Calculated properties

PET-OMAD-S (machine-learned potential) gives Ga3AlSb4 (space group P-4m2) a single-crystal elastic constant C44 of 35.57 GPa, a ν_H of 0.265, an empirically estimated Vickers hardness of 4.065 GPa, an isotropic aggregate V_P of 4.008 km s⁻¹, a v_t (polycrystal) of 2.267 km s⁻¹ and an elastic-constant Debye temperature T_D of 245.3 K.

PET-OMat-S (machine-learned potential) gives HfW3Al2C2 (space group P3m1) a single-crystal elastic constant C44 of 122.2 GPa, a ν_H of 0.275, an isotropic aggregate V_P of 5.201 km s⁻¹, a v_t (polycrystal) of 2.897 km s⁻¹ and an elastic-constant Debye temperature T_D of 397.2 K.